Simulation summary

| compound | space group | system | functional | result | observed |
|---|---|---|---|---|---|
| Pb1 S2 | #140 | - | r²SCAN, averaged at 300 K | mean hole mass 0.21 mₑ | - |
| Mo1 Nb1 S4 | #12 | atomically thin sheet, 1 layer | PBE+D3(BJ) | cleavage energy 0.57 J/m² | - |
| Ag1 Au1 F4 | #124 | - | HSE06 | calculated band gap 3.13 eV | - |
| galena (PbS) | Fm-3m | - | PBEsol | calculated band gap 0.20 eV | band gap 0.4 eV (galena) |
| ordered Sc0.5Al0.5N | #123 | - | B3LYP | calculated band gap 2.29 eV | - |
| C1 Ca1 I3 N1 S1 | #4 | - | HSE06 | calculated least direct gap 2.05 eV | - |
| 3C-SiC | #216 | at 8 GPa | HSE06@PBE | calculated smallest direct gap 5.812 eV | SiC (cubic, F-43m) at ambient pressure: smallest direct gap 6.0 eV (300 K) |
| GeNbAsO6 | P312 | - | PBE | lowest optical phonon at the zone centre (negative if imaginary) -112.2 cm⁻¹ | - |
| B2 N1 P1 | #156 | - | PBE0 | calculated band gap 1.83 eV | - |
| F2 Ge1 | #40 | no spin | r2SCAN | density 3.64 g/cm³; cohesive energy 4.02 eV/atom | F2 Ge1 (P212121): cohesive energy 4.19 eV per atom (heats of formation); F2 Ge1 (orthorhombic, P212121): density 3.64 g/cm³ (298 K) |
| WC-type HfS | P-6m2 | - | LDA | lowest optical phonon at the zone centre (negative if imaginary) 322.1 cm⁻¹ | - |
| MAX phase Zr2BSe | - | - | r2SCAN | magnetic moment 0.00 μB per atom | - |